Computed values

Compound & Symmetry & Case & lab value & Theory & Remark & Result \\
\hline
NiPd3Sb2 & Cmc21 & - & - & DFT-r2SCAN & - & reflectance at 450 nm 54 %; reflectance at 550 nm 57 %; reflectance at 633 nm 60 %; reflectance at 650 nm 60 % \\
SrTaSO7 & P1 & - & - & DFT-r2SCAN & - & ΔH_f -2.49 eV/atom \\
Sc4Zr2Ge3C3 & C2/c & - & - & DFT-r2SCAN & - & V_zz at the Zr nucleus 3.99 ×10²¹ V/m²; EFG asymmetry (Zr) 0.40; magnitude of the Zr quadrupole coupling constant 17.0 MHz; highest Zr NQR frequency 4.95 MHz \\
wolframite-type manganese molybdate(1 1 0) & P2/c & top layer 2 O, then MnMo & - & r2SCAN+U & - & Mn magnetic moment (topmost sites, within atomic spheres) 4.00 μB \\
Sc5SiTe4 & I4/m & - & - & DFT-r2SCAN & - & 16 component of the elastic stiffness tensor in Voigt notation 8.0 GPa \\
MgPo & P63mc & - & MgPo (NiAs type, P63/mmc): density = 6.7 g/cm³ (calculated from lattice parameters) & DFT-r2SCAN & - & mass per unit volume 5.25 g/cc; energy relative to competing phases -402 meV/atom; cohesive energy 2.72 eV/atom \\
K2Cd3F8 & R-3m & - & - & DFT-r2SCAN & - & ΔH_f -2.61 eV/atom \\
Li2ThTe3 & C2/m & - & - & r2SCAN with spin–orbit coupling & - & valence-band spin splitting 0.00 meV; valence-band spin-splitting strength α_v 0.00 eV Å; spin splitting Δ_CB 0.00 meV; spin-splitting parameter α of the conduction band 0.00 eV Å \\
URu3B2 & P6/mmm & - & - & DFT-r2SCAN & - & V_zz at the Ru nucleus -6.09 ×10²¹ V/m²; EFG asymmetry (Ru) 0.96; magnitude of the Ru quadrupole coupling constant 67.8 MHz; highest Ru NQR frequency 18.1 MHz; V_zz at the B nucleus -0.08 ×10²¹ V/m²; EFG asymmetry (B) 0.00 \\
Sc4Ni3Cu & P4/mmm & - & - & DFT-r2SCAN & - & 11 component of the elastic stiffness tensor in Voigt notation 170 GPa; 12 component of the elastic stiffness tensor in Voigt notation 89.2 GPa; 13 component of the elastic stiffness tensor in Voigt notation 75.4 GPa; 33 component of the elastic stiffness tensor in Voigt notation 180 GPa; 44 component of the elastic stiffness tensor in Voigt notation 48.8 GPa; 66 component of the elastic stiffness tensor in Voigt notation 49.9 GPa \\
TaNb3As2P2 & Cm & (001)-plane biaxial strain: -1.2% & - & DFT-PBEsol & - & lowest zone-centre optic mode frequency (negative when imaginary) 136.3 cm^-1 \\
amorphous Ba45Zn32Si23 oxide & - & - & - & r2SCAN+rVV10 & a learned potential made the glass & harmonic specific heat at 500 K 0.457 J g⁻¹ K⁻¹; harmonic specific heat at 600 K 0.471 J g⁻¹ K⁻¹ \\
SrGa2Al4 & Cmmm & - & - & DFT-r2SCAN & - & position of the reflectivity dip 620 nm; reflectance at the dip 65 % \\
Pb4SSe2Te & R3m & - & - & optB88-vdW & - & calculated minimum vertical band gap 0.500 eV \\
Cd4ZnTe5 & R3m & - & Cd0.8Zn0.2Te (alloy, F-43m): optical gap = 1.57 eV (300 K, transmission cut-on energy, optical transmission) & G0W0 with spin-orbit coupling & - & calculated bandgap energy 1.52 eV \\
La2AgZn3Al4 & P-4m2 & - & - & DFT-r2SCAN & - & per-atom electron population of the occupied Zn(3d) states 9.9; Zn 3d-band center vs. E_F (occupied states) -7.50 eV; per-atom electron population of the occupied Al(3p) states 2.6; Al 3p-band center vs. E_F (occupied states) -2.57 eV \\
Ni6CuAl & P4/mmm & - & - & DFT-r2SCAN & - & absorption cross section per unit volume of a small sphere in water from 400 to 700 nm 17 μm²/μm³; absorption cross section per unit volume of a small sphere in water from 700 to 1350 nm 3.7 μm²/μm³ \\
DyBi2O4Cl & P4/mmm & temp. 300 K & - & DFT-r2SCAN & - & lattice component of thermal conductivity (κ_l) 6.7 W/m-K; lattice thermal conductivity κ_pure of isotopically pure material 6.7 W/m-K; lattice thermal conductivity including grain-boundary scattering (100 nm grains) 4.9 W/m-K; phonon thermal diffusivity 3.2 mm²/s; heat capacity at constant volume (C_v) 2.12 MJ/(m³ K); anharmonic linewidth/frequency (heat-capacity-weighted, %) 2.7 \\
Hf2MnGa2 & C2/m & - & - & DFT-r2SCAN & - & N(E_F) with SOC 0.58 per eV per atom \\
YCo2Sn2 & P21/m & - & - & DFT-r2SCAN & - & magnetic moment 0.00 μ_B/atom \\
TiAl(110) (P4/mmm) on SrNb2O6(011) (P21/c) & - & - & - & r2SCAN+rVV10 & - & minimum interfacial distance 1.92 Å; interfacial dipole energy 1.95 eV \\
amorphous La–O (40 at.% La and 60 at.% O) & - & C(i) center & - & DFT-HSE06 & this method missed its lab check; a learned potential made the glass & σ of the vertical level E − E_V over sites, q = +3 → +4 0.21 eV; σ of the vertical level E − E_V over sites, q = +1 → +2 0.14 eV; σ of the vertical level E − E_V over sites, q = +1 → 0 0.07 eV; σ of the vertical level E − E_V over sites, q = 0 → +1 0.78 eV; σ of the vertical level E − E_V over sites, q = 0 → -1 0.19 eV; σ of the vertical level E − E_V over sites, q = -1 → 0 0.19 eV \\
SrPbCl4 & P4/mmm & - & - & DFT-PBEsol & - & lowest zone-centre optic mode frequency (negative when imaginary) 46.69 cm^-1; average ε_∞ 3.857; long-wavelength refractive index n_∞ averaged over polarisation directions 1.964 \\
Cu2GeO3 & Cc & N(O) center & - & r2SCAN, against HSE06's band edges & - & energy separation between the deepest defect level and the nearest band edge 0.24 eV; acceptor level position above E_v 1.31 eV \\